{"formula": "Lu4PtAuAg2", "sg": "R-3m", "xc": "PET-OMAD-S (machine-learned potential)", "conventional cell volume (hexagonal axes, Z = 3) [Å³]": 501.0, "volume per atom [Å³]": 20.87}
{"formula": "Sr2HgO3", "sg": "I4/mmm", "xc": "DFT-HSE06", "conventional cell volume [Å³]": 195.2, "number of atoms in the cell": 12}
{"formula": "Ni2AuAg3", "sg": "P4/mmm", "xc": "DFT-r2SCAN", "conventional cell volume (Z = 1) [Å³]": 89.96}
{"formula": "magnesium", "sg": "Fm-3m", "xc": "MACE-MPA-0 (machine-learned potential)", "conventional cell volume (4 atoms) [Å³]": 91.63, "volume per atom [Å³]": 22.91}
{"formula": "MnPTe3", "sg": "C2/m", "xc": "rev-vdW-DF2", "conventional cell volume (20 atoms) [Å³]": 524.3}
{"formula": "ZrHfSiGe", "sg": "Pmmm", "xc": "DFT-r2SCAN", "conventional cell volume (4 atoms) [Å³]": 73.89}
{"formula": "Cs2Zn3N2S", "sg": "P1", "xc": "DFT-r2SCAN", "conventional cell volume [Å³]": 409.1, "number of formula units Z": 2}
{"formula": "Ta2CCl2", "sg": "P6_3/mmc", "xc": "r2SCAN+rVV10", "conventional cell volume (Z = 2) [Å³]": 157.8, "volume per atom [Å³]": 15.78}